With r2SCAN+rVV10, we obtain for Pna21 BiInO3(010) on Pnma LaYO3(100) a work of separation W$_{sep}$ of 2.27 J m-2, a minimum interfacial distance of 2.11 Å and an interfacial dipole of 0.73 eV.

Calculations on fcc Pd(111)/rhombohedral BaTiF$_{6}$(11$\bar{2}$0) with r2SCAN+rVV10 (remark: this method failed a lab check: work of separation) yield a work of separation W$_{sep}$ of 0.48 J m-2.

With r2SCAN+rVV10, we obtain for F-43m ZnSe(110) on P-4m2 AlInP2(100) [zincblende (110)], fit 3 an ideal work of separation of 0.66 J m-2, a minimum distance across the interface of 2.31 Å and an interfacial dipole of -0.21 eV.

With r2SCAN+rVV10, we obtain for Pm-3m Ca3BiN(110) on Pbam Ca2SnO4(101) a work of separation W$_{sep}$ of 1.36 J m-2, a minimum interfacial distance of 2.19 Å and an interfacial dipole of -0.44 eV.

With r2SCAN+rVV10, we obtain for cubic SiGe(110)/orthorhombic CaTiO$_{3}$(100), lattice match 2 a work of separation W$_{sep}$ of 1.76 J m-2, a minimum interfacial distance of 1.72 Å and an interfacial dipole of 1.36 eV.

Calculations on trigonal CaMg$_{2}$Sb$_{2}$(0001)/rhombohedral BaTiO$_{3}$(11$\bar{2}$0) with r2SCAN+rVV10 yield a work of separation W$_{sep}$ of 0.993 J m-2, a minimum interfacial distance of 1.94 Å and an interfacial dipole of 0.347 eV.

Calculations on rhombohedral LaCuO$_{3}$(10$\bar{1}$4)/rhombohedral Sb$_{2}$Te$_{3}$(0001) with r2SCAN+rVV10 (remark: this method failed a lab check: work of separation) yield a work of separation W$_{sep}$ of 0.64 J m-2.

Calculations on cubic SnTe(110)/cubic GaN(110) with r2SCAN+rVV10 yield a work of separation W$_{sep}$ of 1.31 J m-2, a minimum interfacial distance of 2.21 Å and an interfacial dipole of -0.208 eV.

Calculations on hexagonal AlN(10$\bar{1}$0)/paraelectric BaAl$_{2}$O$_{4}$(10$\bar{1}$0), lattice match 2 with r2SCAN+rVV10 yield a work of separation W$_{sep}$ of 3.35 J m-2, a minimum interfacial distance of 1.82 Å and an interfacial dipole of 1.52 eV.

With r2SCAN+rVV10, we obtain for Im-3m Nb(111) on P-3m1 La2O2S(0001) (remark: this method failed a lab check: work of separation) a work of separation W$_{sep}$ of 1.78 J m-2.

Calculations on tetragonal InGaP$_{2}$(001) [zincblende (100)]/trigonal CaZn$_{2}$As$_{2}$(10$\bar{1}$1) with r2SCAN+rVV10 yield a work of separation W$_{sep}$ of 0.776 J m-2, a minimum interfacial distance of 2.41 Å and an interfacial dipole of 0.721 eV.

With r2SCAN+rVV10, we obtain for hexagonal Ta$_{3}$AlC$_{2}$(0001)/cubic LaH$_{2}$(111) a work of separation W$_{sep}$ of 2.58 J m-2, a minimum interfacial distance of 1.87 Å and an interfacial contact potential of 2.52 eV.

With r2SCAN+rVV10, we obtain for tetragonal BaSrTi$_{2}$O$_{6}$(100) [perovskite (110)]/tetragonal InGaSb$_{2}$(100) [zincblende (110)] a work of separation W$_{sep}$ of 0.70 J m-2, a minimum interfacial distance of 1.90 Å and an interfacial dipole of -0.74 eV.

With r2SCAN+rVV10, we obtain for orthorhombic PdF$_{4}$(010)/hexagonal ZnO(10$\bar{1}$0) a work of separation W$_{sep}$ of 1.37 J m-2, a minimum interfacial distance of 1.95 Å and an interfacial dipole of 4.28 eV.

With r2SCAN+rVV10, we obtain for cubic ZnSe(110)/perovskite YScO$_{3}$(100), lattice match 2 a work of separation W$_{sep}$ of 1.16 J m-2, a minimum interfacial distance of 1.97 Å and an interfacial dipole of 1.12 eV.

Calculations on cubic ZrN(100)/fcc Cu(110), lattice match 4 with r2SCAN+rVV10 yield a work of separation W$_{sep}$ of 2.09 J m-2, a minimum interfacial distance of 2.10 Å and an interfacial contact potential of -2.40 eV.